Simulation summary

- CaAgF₆ in P1̄: r²SCAN and HSE06 frequency of the strongest IR mode 361 cm^-1, band strength A of the most intense IR absorption 576 km/mol, combined IR intensity of all vibrational modes 2269 km/mol, wavenumber of the highest-lying longitudinal polar phonon 648 cm^-1
- Sr₆SbP₃ in P2₁/m: r²SCAN+rVV10 and r²SCAN frequency of the strongest IR mode 205 cm^-1, band strength A of the most intense IR absorption 657 km/mol, combined IR intensity of all vibrational modes 3847 km/mol, wavenumber of the highest-lying longitudinal polar phonon 277 cm^-1
- GePO₃F in P2₁/c: r²SCAN+rVV10 and r²SCAN frequency of the strongest IR mode 1066 cm^-1, band strength A of the most intense IR absorption 1346 km/mol, combined IR intensity of all vibrational modes 4270 km/mol, wavenumber of the highest-lying longitudinal polar phonon 1217 cm^-1
- Mg₂OS in Pmmn: DFT-r2SCAN frequency of the strongest IR mode 514 cm^-1, band strength A of the most intense IR absorption 437 km/mol, combined IR intensity of all vibrational modes 2544 km/mol, wavenumber of the highest-lying longitudinal polar phonon 661 cm^-1
- LaSF in P4/nmm: DFT-r2SCAN frequency of the strongest IR mode 187 cm^-1, band strength A of the most intense IR absorption 943 km/mol, combined IR intensity of all vibrational modes 1440 km/mol, wavenumber of the highest-lying longitudinal polar phonon 395 cm^-1
- C₁₈H₂₈FeN₁₄O₂Se₂ in P1̄: r²SCAN+rVV10 and r²SCAN frequency of the strongest IR mode 3526 cm^-1, band strength A of the most intense IR absorption 2130 km/mol, combined IR intensity of all vibrational modes 9759 km/mol, wavenumber of the highest-lying longitudinal polar phonon 3648 cm^-1
- Mg₃MnTe₄ in P4̄m2: r²SCAN+rVV10 and PBEsol+U frequency of the strongest IR mode 241 cm^-1, band strength A of the most intense IR absorption 1020 km/mol, combined IR intensity of all vibrational modes 1847 km/mol, wavenumber of the highest-lying longitudinal polar phonon 291 cm^-1
- BiSc₂IrO₈ in Cmmm: r²SCAN and HSE06 frequency of the strongest IR mode 503 cm^-1, band strength A of the most intense IR absorption 4658 km/mol, combined IR intensity of all vibrational modes 14726 km/mol, wavenumber of the highest-lying longitudinal polar phonon 768 cm^-1
- BaInTaO₅ in C2/c: DFT-r2SCAN frequency of the strongest IR mode 496 cm^-1, band strength A of the most intense IR absorption 1540 km/mol, combined IR intensity of all vibrational modes 9446 km/mol, wavenumber of the highest-lying longitudinal polar phonon 737 cm^-1
- Y₂SiO₄(CO₃) in P1̄: DFT-r2SCAN frequency of the strongest IR mode 1472 cm^-1, band strength A of the most intense IR absorption 1642 km/mol, combined IR intensity of all vibrational modes 9503 km/mol, wavenumber of the highest-lying longitudinal polar phonon 1548 cm^-1
- Hf2Pd2InSb in I-42d: DFT-r2SCAN frequency of the strongest IR mode 187 cm^-1, band strength A of the most intense IR absorption 439 km/mol, combined IR intensity of all vibrational modes 951 km/mol, wavenumber of the highest-lying longitudinal polar phonon 202 cm^-1
- LiNdTiO4 in P4/nmm: DFT-r2SCAN frequency of the strongest IR mode 319 cm^-1, band strength A of the most intense IR absorption 2385 km/mol, combined IR intensity of all vibrational modes 8374 km/mol, wavenumber of the highest-lying longitudinal polar phonon 883 cm^-1